Calculated properties

## tetragonal Ba$_{4}$As$_{2}$S (I$\bar{4}$2d)
r2SCAN+rVV10 results
vibrational free energy (50 K): 17 meV/atom
vibrational free energy (100 K): 10 meV/atom
vibrational free energy (200 K): -20 meV/atom
vibrational free energy (298 K): -61 meV/atom
vibrational free energy (600 K): -233 meV/atom
vibrational free energy (1000 K): -521 meV/atom

## cubic Fe$_{2}$CoGe (F$\bar{4}$3m)
DFT (r2SCAN) results
vibrational free energy (50 K): 39 meV/atom
vibrational free energy (100 K): 37 meV/atom
vibrational free energy (200 K): 23 meV/atom
vibrational free energy (298 K): 0.0 meV/atom
vibrational free energy (600 K): -115 meV/atom
vibrational free energy (1000 K): -325 meV/atom

## trigonal Nb$_{10}$Si$_{6}$C (P$\bar{3}$1m)
DFT (r2SCAN) results
vibrational free energy (50 K): 49 meV/atom
vibrational free energy (100 K): 47 meV/atom
vibrational free energy (200 K): 36 meV/atom
vibrational free energy (298 K): 16 meV/atom
vibrational free energy (600 K): -86 meV/atom
vibrational free energy (1000 K): -278 meV/atom

## rhombohedral SrHf$_{4}$(AsO$_{4}$)$_{6}$ (R$\bar{3}$)
DFT (r2SCAN) results
vibrational free energy (50 K): 73 meV/atom
vibrational free energy (100 K): 71 meV/atom
vibrational free energy (200 K): 60 meV/atom
vibrational free energy (298 K): 42 meV/atom
vibrational free energy (600 K): -48 meV/atom
vibrational free energy (1000 K): -222 meV/atom

## tetragonal MnFe$_{3}$Al$_{4}$ (P4/mmm)
DFT (r2SCAN) results
vibrational free energy (50 K): 46 meV/atom
vibrational free energy (100 K): 45 meV/atom
vibrational free energy (200 K): 34 meV/atom
vibrational free energy (298 K): 14 meV/atom
vibrational free energy (600 K): -87 meV/atom
vibrational free energy (1000 K): -280 meV/atom

## monoclinic yttrium carbodiimide (C2/m)
DFT (r2SCAN) results
vibrational free energy (50 K): 110 meV/atom
vibrational free energy (100 K): 108 meV/atom
vibrational free energy (200 K): 101 meV/atom
vibrational free energy (298 K): 87 meV/atom
vibrational free energy (600 K): 14 meV/atom
vibrational free energy (1000 K): -132 meV/atom

## tetragonal CaRh$_{2}$P$_{2}$ (I4/mmm)
DFT (r2SCAN) results
vibrational free energy (50 K): 39 meV/atom
vibrational free energy (100 K): 37 meV/atom
vibrational free energy (200 K): 23 meV/atom
vibrational free energy (298 K): 0.0 meV/atom
vibrational free energy (600 K): -115 meV/atom
vibrational free energy (1000 K): -326 meV/atom

## Na3Li3Fe2F12 (Ia-3d)
r2SCAN+U results
vibrational free energy (50 K): 54 meV/atom
vibrational free energy (100 K): 52 meV/atom
vibrational free energy (200 K): 41 meV/atom
vibrational free energy (298 K): 21 meV/atom
vibrational free energy (600 K): -78 meV/atom
vibrational free energy (1000 K): -267 meV/atom

## FrYbCl3 (Pm-3m)
r2SCAN+rVV10 results
vibrational free energy (50 K): 18 meV/atom
vibrational free energy (100 K): 9 meV/atom
vibrational free energy (200 K): -23 meV/atom
vibrational free energy (298 K): -66 meV/atom
vibrational free energy (600 K): -243 meV/atom
vibrational free energy (1000 K): -538 meV/atom

## SiH (P-3m1)
r2SCAN+rVV10 results
vibrational free energy (50 K): 133 meV/atom
vibrational free energy (100 K): 132 meV/atom
vibrational free energy (200 K): 124 meV/atom
vibrational free energy (298 K): 112 meV/atom
vibrational free energy (600 K): 46 meV/atom
vibrational free energy (1000 K): -88 meV/atom

## Nb3AsP6O24 (R3)
DFT (r2SCAN) results
vibrational free energy (50 K): 91 meV/atom
vibrational free energy (100 K): 90 meV/atom
vibrational free energy (200 K): 81 meV/atom
vibrational free energy (298 K): 67 meV/atom
vibrational free energy (600 K): -9 meV/atom
vibrational free energy (1000 K): -161 meV/atom

## Er2Mg2Ru (I4/mmm)
DFT (r2SCAN) results
vibrational free energy (50 K): 25 meV/atom
vibrational free energy (100 K): 21 meV/atom
vibrational free energy (200 K): -2 meV/atom
vibrational free energy (298 K): -35 meV/atom
vibrational free energy (600 K): -182 meV/atom
vibrational free energy (1000 K): -436 meV/atom

## tetragonal NaLi$_{3}$GeO$_{4}$ (I4$_{1}$/a)
DFT (r2SCAN) results
vibrational free energy (50 K): 72 meV/atom
vibrational free energy (100 K): 71 meV/atom
vibrational free energy (200 K): 63 meV/atom
vibrational free energy (298 K): 48 meV/atom
vibrational free energy (600 K): -33 meV/atom
vibrational free energy (1000 K): -194 meV/atom

## Nb4O5 (P42/nmc)
DFT (r2SCAN) results
vibrational free energy (50 K): 67 meV/atom
vibrational free energy (100 K): 66 meV/atom
vibrational free energy (200 K): 59 meV/atom
vibrational free energy (298 K): 45 meV/atom
vibrational free energy (600 K): -35 meV/atom
vibrational free energy (1000 K): -196 meV/atom

## rhombohedral Zn$_{2}$GaCr$_{3}$Se$_{8}$ (R$\bar{3}$m)
DFT (r2SCAN) results
vibrational free energy (50 K): 31 meV/atom
vibrational free energy (100 K): 28 meV/atom
vibrational free energy (200 K): 10 meV/atom
vibrational free energy (298 K): -19 meV/atom
vibrational free energy (600 K): -151 meV/atom
vibrational free energy (1000 K): -386 meV/atom

## monoclinic CuWO$_{3}$F$_{2}$ (P2$_{1}$/m)
DFT (r2SCAN) results
vibrational free energy (50 K): 66 meV/atom
vibrational free energy (100 K): 63 meV/atom
vibrational free energy (200 K): 53 meV/atom
vibrational free energy (298 K): 34 meV/atom
vibrational free energy (600 K): -60 meV/atom
vibrational free energy (1000 K): -239 meV/atom

## orthorhombic ErNiGa$_{2}$ (Cmcm)
DFT (r2SCAN) results
vibrational free energy (50 K): 27 meV/atom
vibrational free energy (100 K): 23 meV/atom
vibrational free energy (200 K): 3 meV/atom
vibrational free energy (298 K): -29 meV/atom
vibrational free energy (600 K): -170 meV/atom
vibrational free energy (1000 K): -417 meV/atom

## orthorhombic Ba$_{2}$OSe (Pnma)
r2SCAN+rVV10 results
vibrational free energy (50 K): 25 meV/atom
vibrational free energy (100 K): 18 meV/atom
vibrational free energy (200 K): -8 meV/atom
vibrational free energy (298 K): -45 meV/atom
vibrational free energy (600 K): -202 meV/atom
vibrational free energy (1000 K): -470 meV/atom

## monoclinic Ag$_{2}$CoCr$_{2}$S$_{6}$ (C2/m)
DFT (r2SCAN) results
vibrational free energy (50 K): 42 meV/atom
vibrational free energy (100 K): 39 meV/atom
vibrational free energy (200 K): 23 meV/atom
vibrational free energy (298 K): -2 meV/atom
vibrational free energy (600 K): -119 meV/atom
vibrational free energy (1000 K): -334 meV/atom

## rhombohedral WMo$_{3}$ (R$\bar{3}$m)
DFT (r2SCAN) results
vibrational free energy (50 K): 35 meV/atom
vibrational free energy (100 K): 33 meV/atom
vibrational free energy (200 K): 18 meV/atom
vibrational free energy (298 K): -8 meV/atom
vibrational free energy (600 K): -128 meV/atom
vibrational free energy (1000 K): -347 meV/atom

## monoclinic RbIn$_{3}$S$_{5}$ (P2/m)
r2SCAN+rVV10 results
vibrational free energy (50 K): 31 meV/atom
vibrational free energy (100 K): 27 meV/atom
vibrational free energy (200 K): 6 meV/atom
vibrational free energy (298 K): -26 meV/atom
vibrational free energy (600 K): -165 meV/atom
vibrational free energy (1000 K): -409 meV/atom

## orthorhombic BaGa$_{4}$O$_{7}$ (Pmn2$_{1}$)
DFT (r2SCAN) results
vibrational free energy (50 K): 66 meV/atom
vibrational free energy (100 K): 63 meV/atom
vibrational free energy (200 K): 51 meV/atom
vibrational free energy (298 K): 32 meV/atom
vibrational free energy (600 K): -64 meV/atom
vibrational free energy (1000 K): -245 meV/atom

## monoclinic Mn$_{4}$SiO$_{4}$(TeO$_{3}$)Br$_{2}$ (P2$_{1}$/m)
r2SCAN+U+rVV10 results
vibrational free energy (50 K): 59 meV/atom
vibrational free energy (100 K): 56 meV/atom
vibrational free energy (200 K): 43 meV/atom
vibrational free energy (298 K): 21 meV/atom
vibrational free energy (600 K): -84 meV/atom
vibrational free energy (1000 K): -278 meV/atom

## monoclinic Ba$_{2}$ZnGeO (P2$_{1}$/m)
r2SCAN+rVV10 results
vibrational free energy (50 K): 25 meV/atom
vibrational free energy (100 K): 19 meV/atom
vibrational free energy (200 K): -5 meV/atom
vibrational free energy (298 K): -41 meV/atom
vibrational free energy (600 K): -195 meV/atom
vibrational free energy (1000 K): -457 meV/atom